Task: estimate the rVV10 result for Re1 S6 Se2 Ta3 (No. 44).
Answer: cell volume V 484.2 Å³, number of atoms in the cell 24 and volume per atom 20.17 Å³

Q: What does DFT-r2SCAN give for Cu1 La3 O2 S3 (No. 62)?
A: The volume of the conventional unit cell (36 atoms) is 695.9 Å³ and the volume per atom is 19.33 Å³.

Task: estimate the PET-OMat-S (machine-learned potential) result for Al1 In6 Sb7 (No. 146).
Answer: unit cell volume (hexagonal axes, 42 atoms) 1493 Å³

Q: What does DFT-r2SCAN give for Be4 Mn1 Ti1 (No. 216)?
A: The cell volume V is 236.2 Å³ and the number of atoms in the cell is 24.

Q: What does DFT-PBEsol give for Ge1 O6 Ru2 (No. 162)?
A: The unit cell volume (Z = 1) is 87.81 Å³.

Q: What does DFT-PBE give for Cr4 P2 Sc1 (No. 136)?
A: The unit-cell volume is 180.5 Å³ and the number of formula units Z is 2.

Task: estimate the DFT-HSE06 result for K1 Mo6 O12 (No. 87).
Answer: cell volume V 899.8 Å³ and number of formula units Z 4

Task: estimate the HSEsol+SOC result for Au3 La4 Zn1 (No. 25).
Answer: unit cell volume 215.2 Å³ and number of atoms in the cell 8

Task: estimate the DFT-r2SCAN result for Ag1 Ta1 Zn2 (No. 123).
Answer: volume of the unit cell 62.48 Å³ and number of atoms in the cell 4

Q: What does r2SCAN+U+rVV10 give for KPbMnCl5 (C2/c)?
A: The unit cell volume is 986.9 Å³ and the number of atoms in the cell is 32.

Task: estimate the r2SCAN+D3(BJ)-ATM result for La2 O1 Se2 (No. 72).
Answer: unit-cell volume 484.3 Å³ and number of formula units Z 4

Q: What does r2SCAN+rVV10 give for Ga2 I4 Mg1 (No. 12)?
A: The volume of the conventional unit cell (14 atoms) is 469.4 Å³ and the volume per atom is 33.53 Å³.

Q: What does DFT-r2SCAN give for Al1 O8 Sc1 Ta1 V1 (No. 82)?
A: The unit cell volume (Z = 2) is 243.9 Å³ and the volume per atom is 10.16 Å³.

Task: estimate the DFT-PBE result for Hf1 N6 V5 (No. 187).
Answer: conventional cell volume 109.7 Å³ and number of atoms in the cell 12

Task: estimate the OFR2 result for B2 TiFe.
Answer: unit cell volume 25.04 Å³ and number of formula units Z 1

Q: What does DFT-r2SCAN give for Cd4 Hg1 S2 Se3 (No. 160)?
A: The cell volume (hexagonal axes) is 826.6 Å³ and the number of formula units Z is 3.

Task: estimate the PET-MAD-S 1.6+D3(BJ) (machine-learned potential) result for Li2 Na1 Rh3 Sn3 Zr3 (No. 44).
Answer: unit cell volume (Z = 2) 407.4 Å³ and volume per atom 16.98 Å³

Q: What does vdW-DF-C09 give for bismuth thiobromide (No. 11)?
A: The conventional cell volume is 176.5 Å³ and the number of atoms in the cell is 6.

Q: What does DFT-PBE give for Gd1 Hg1 Pb1 (No. 194)?
A: The unit cell volume is 165.0 Å³ and the number of formula units Z is 2.

Q: What does MACE-MPA-0 (machine-learned potential) give for In3GaAl4Sb7As (Pm)?
A: The conventional cell volume is 500.0 Å³ and the number of formula units Z is 1.

Q: What does HISS give for Ag1 Al6 Rh1 Ru2 (No. 38)?
A: The volume of the unit cell (20 atoms) is 278.1 Å³.

Q: What does SevenNet-l3i5 (machine-learned potential) give for Cu3 V1 (No. 225)?
A: The unit-cell volume (16 atoms) is 199.3 Å³.

Task: estimate the DFT-HSE06 result for Cd1 K2 S3 Si1 Te1 (No. 8).
Answer: cell volume 463.9 Å³, number of atoms in the cell 16 and volume per atom 28.99 Å³

Task: estimate the PET-OMAD-S (machine-learned potential) result for Al1 Ga1 In4 P6 (No. 1).
Answer: unit cell volume 566.0 Å³ and number of formula units Z 2

Q: What does DFT-PBEsol give for Cs1 N2 (No. 139)?
A: The volume of the unit cell is 148.9 Å³ and the number of atoms in the cell is 6.

Task: estimate the DFT-PBEsol result for Ba1 Nb4 O15 Pb2 Sr2 (No. 156).
Answer: unit cell volume (24 atoms) 323.5 Å³

Q: What does DFT-r2SCAN give for Ba1 O6 Sr5 (No. 12)?
A: The volume of the conventional unit cell is 430.3 Å³, the number of formula units Z is 2 and the volume per atom is 17.93 Å³.

Task: estimate the DFT-r2SCAN result for In2 Mo1 O3 (No. 143).
Answer: unit cell volume (54 atoms) 821.3 Å³

Task: estimate the OFR2 result for Al3 In1 Zn1 (No. 8).
Answer: unit cell volume 190.6 Å³ and number of formula units Z 2

Task: estimate the DFT-r2SCAN result for KLiBaCaH6 (F-43m).
Answer: cell volume V (40 atoms) 601.6 Å³ and volume per atom 15.04 Å³

Task: estimate the DFT-r2SCAN result for Be2 Gd2 Ge1 Si1 (No. 187).
Answer: unit cell volume 109.1 Å³ and number of formula units Z 1

Q: What does SevenNet-l3i5 (machine-learned potential) give for Cd1 S1 Se1 Te2 Zn3 (No. 38)?
A: The conventional cell volume is 434.9 Å³ and the number of formula units Z is 2.